Simulation summary

* monoclinic MoTaTi₄ [C2/m, monoclinic]: r2SCAN meta-GGA magnitude of the Mo quadrupole coupling constant 3.27 MHz, position of the highest-frequency peak in the molybdenum NQR spectrum 0.917 MHz
* LaMgPd4Al2 [R-3m]: r2SCAN meta-GGA magnitude of the Mg quadrupole coupling constant 1.26 MHz, position of the highest-frequency peak in the magnesium NQR spectrum 0.377 MHz, electric field gradient V_zz at Al 1.65 ×10²¹ V/m², EFG asymmetry (Al) 0.00, magnitude of the Al quadrupole coupling constant 5.85 MHz, position of the highest-frequency peak in the aluminum NQR spectrum 1.76 MHz
* trigonal VIn₂Te₄ [P-3m1, trigonal]: r²SCAN+rVV10 magnitude of the V quadrupole coupling constant 2.59 MHz, position of the highest-frequency peak in the vanadium NQR spectrum 0.555 MHz
* tetragonal InAgY₂ [P4/mmm, tetragonal]: r2SCAN meta-GGA magnitude of the In quadrupole coupling constant 162 MHz, position of the highest-frequency peak in the indium NQR spectrum 27.0 MHz
* triclinic NbYSrBaO₆ [P-1, triclinic]: r2SCAN meta-GGA magnitude of the Sr quadrupole coupling constant 50.4 MHz, position of the highest-frequency peak in the strontium NQR spectrum 8.29 MHz
* tetragonal AlGaCo₂Fe₂Ti₂ [P-4m2, tetragonal]: r2SCAN meta-GGA magnitude of the Al quadrupole coupling constant 0.154 MHz, position of the highest-frequency peak in the aluminum NQR spectrum 0.046 MHz
* orthorhombic ZnPd₂Si [Cmcm, orthorhombic]: r2SCAN meta-GGA magnitude of the Zn quadrupole coupling constant 5.46 MHz, position of the highest-frequency peak in the zinc NQR spectrum 1.46 MHz, electric field gradient V_zz at Si -3.38 ×10²¹ V/m², EFG asymmetry (Si) 0.45
* orthorhombic Zn₃K₂S₄ [Ibam, orthorhombic]: r2SCAN meta-GGA magnitude of the S quadrupole coupling constant 5.84 MHz, position of the highest-frequency peak in the sulfur NQR spectrum 3.31 MHz